[r2SCAN+SOC] Ag6CrSiO8 [I41/amd] (remark: The undoped crystal's own electrons and holes change the coefficient by 10 μV/K or more up to 10²⁰ per cm³ at 300 K, up to 10²⁰ at 600 K and up to 10²¹ at 900 K, and the second set's often at heavier doping and lower temperature too. Those values, of which some even have their sign reversed, hang on the gap, and on giving electrons and holes the same relaxation time. r2SCAN can close a real gap. HSE06 gives these bands a gap of 0.68 eV): undoped Seebeck coefficient with scattering by density of states (300 K) = -106 μV/K, undoped Seebeck coefficient with scattering by density of states (600 K) = -97 μV/K, undoped Seebeck coefficient with scattering by density of states (900 K) = -96 μV/K
[r2SCAN+rVV10 shifted to the HSE06 gap] K5PaSe5 [C2/m]: calculated onset above band gap = 0.03 eV, onset of direct absorption at 10 per μm = 2.73 eV, direct absorption at 589 nm = 0.00 per μm, efficiency of an ideal solar cell 0.5 μm thick by direct absorption = 9.0 %
[r2SCAN] orthorhombic SrSnO3 [Pnma]: bulk modulus = 162 GPa
[r2SCAN+SOC] PbCdO3 [Pnma], negative charge carriers (e⁻) (remark: The undoped crystal's own electrons and holes change the coefficient by 10 μV/K or more up to 10¹⁸ per cm³ at 300 K, up to 10¹⁹ at 600 K and up to 10¹⁹ at 900 K, and the second set's often at heavier doping and lower temperature too. Those values hang on the gap, and on giving electrons and holes the same relaxation time. r2SCAN usually makes a gap too narrow): Seebeck coefficient at 900 K (doping 1e+18 per cm³) = -107 μV/K, Seebeck coefficient at 900 K (doping 1e+19 per cm³) = -105 μV/K, Seebeck coefficient at 900 K (doping 1e+20 per cm³) = -69 μV/K
[HSE06] Pb2SeTe, sheet (remark: doubtful): electron affinity = 3.21 eV
[r2SCAN] SrHfWO6 [P-31c], at T = 300 K: frequency below which heat is carried in 100 nm grains (50%) = 59 cm-1, frequency below which heat is carried in 100 nm grains (90%) = 184 cm-1
[r2SCAN+U] Li2CoRh2O6 [C2/m]: net moment = 0.00 μB/atom
[r2SCAN] In2Sn5 [Immm]: permittivity at 633 nm (ε1) = -37, permittivity at 633 nm (ε2) = 24
[r2SCAN] Y2CoIrB2N2 [P-4m2]: interband ε2 (3 eV) = 11, interband ε2 (5 eV) = 6.2
[HSE06] K2NaAs [F-43m]: calculated smallest direct gap = 1.257 eV
[r2SCAN] Zr2FePdBi2 [I-42d] (remark: signs depend on the cell's orientation): second-harmonic coefficient (d14) = 115 pm/V
[r2SCAN] ordered Ga0.25Al0.75Sb0.75As0.25 [Pmm2], biaxially strained by -0.75% in the (100) plane: volume = 27.4 Å³/atom
[PBEsol] Sr4O3F2 [C2/m], (010) surface plane, 5.4 Å thick: surface electron affinity = 1.68 eV
[r2SCAN] CrNi5 [F-43m] (remark: not the ground state): lowest optical phonon at the zone centre (negative if imaginary) = -29.80 cm⁻¹
[r2SCAN] Sc4P2SbAsO16 [Immm], -1.2% [010] uniaxial strain: longest distance from Sb to its first shell of neighbours = 2.048 Å, mean transverse strain = 0.100 %
[r2SCAN+SOC] ordered Cd0.5Zn0.5Te [Cm], positive charge carriers (holes): Seebeck coefficient at 600 K (doping 1e+18 per cm³) = 551 μV/K, Seebeck coefficient at 600 K (doping 1e+19 per cm³) = 357 μV/K, Seebeck coefficient at 600 K (doping 1e+20 per cm³) = 185 μV/K, Seebeck coefficient at 600 K (doping 1e+21 per cm³) = 59 μV/K
[r2SCAN] Co7Ru [Fm-3m]: states at the Fermi level per eV per atom of its element (Co 3d) = 0.55, states at the Fermi level per eV per atom of its element (Ru 4d) = 0.50
[PET-OMAD-S (machine-learned potential)] Nb7Mo [P4/mmm], neutral vacancy on the Nb sublattice (site 3 of 4), in the niobium-rich limit, using a cell of 32 atoms: defect formation energy = 2.60 eV
[r2SCAN+rVV10] In2SiTe [I-42d], (102) surface plane: surface energy = 0.67 J/m2
[r2SCAN+U] RbMn(NO2)3 [R3]: mean spins with what they induce (Mn) = 5 μB
[r2SCAN] Mg7Zn2Ga2 [C2/m]: field gradient Vzz (Zn) = -1.04 ×10²¹ V/m², field gradient's asymmetry (Zn) = 0.92, quadrupole coupling size (Zn) = 3.08 MHz, highest NQR line (Zn) = 0.824 MHz, field gradient Vzz (Ga) = 4.43 ×10²¹ V/m², field gradient's asymmetry (Ga) = 0.41
[r2SCAN with HSE06's shift] amorphous Ag–Ge–Si–Se (12 at.% Ag, 26 at.% Ge, 25 at.% Si and 37 at.% Se) (remark: a learned potential made the glass): refractive index at 1550 nm = 4.011
[r2SCAN] Ti2W [P-3m1] (remark: The state that began with all its spins parallel has lost its moments, and lies 10.0 meV per spin above this order in r2SCAN, which is far less than parallel spins do in the model. So its spins don't follow the model, and none of these values can be relied on): mean spins with what they induce (Ti) = 0.58 μB
[r2SCAN] α-Ta5Si3, neutral vacancy on the Ta sublattice, 4b position, fractional coordinates (0, 0.5, 0.25), tantalum-rich conditions: unrelaxed formation energy = 3.19 eV, change of net moment = 0.0 μB
[PET-OMat-S (machine-learned potential)] ordered YZnAl2Si0.5Ge0.5 [Amm2]: lowest optical phonon at the zone centre (negative if imaginary) = 75.15 cm⁻¹
[r2SCAN+rVV10 shifted to the HSE06 gap] NaHfVSe4 [Cm]: calculated onset above band gap = 0.00 eV, onset of direct absorption at 10 per μm = 1.10 eV, direct absorption at 589 nm = 4.7 per μm, efficiency of an ideal solar cell 0.5 μm thick by direct absorption = 31.8 %
[r2SCAN] Mg3Pt4B3 [I-43d]: absorption of a small sphere in water (400 to 700 nm) = 13 μm²/μm³, absorption of a small sphere in water (700 to 1350 nm) = 4.4 μm²/μm³
[r2SCAN+rVV10 with HSE06 band edges] CuP10 [P-1], O substituting for P, Wyckoff 2i, x = 0.25, y = 0.91, z = 0.55, growth conditions giving the defect its lowest formation energy: formation energy with Fermi level in mid gap = 1.97 eV
[r2SCAN+rVV10] I4/mmm TiAl3 (001) on top of Fm-3m ScAs (100): work of separation = 2.63 J/m², shortest distance across = 2.80 Å, contact potential = -0.0199 eV
[r2SCAN+U shifted to the HSE06 gap] Li4FeAlO6 [C2]: refractive index at 589 nm (perpendicular to the ab plane) = 2.40, refractive index at 589 nm (along b) = 2.64, refractive index at 589 nm (along a) = 2.64
[r2SCAN+U] Ba4Nb3VO12 [Im-3m]: elastic constant (C11) = 298 GPa, elastic constant (C12) = 88.7 GPa, elastic constant (C44) = 93.7 GPa
[r2SCAN+SOC] VNi12Ga3 [P4/mmm]: spin magnetisation = 0.13 T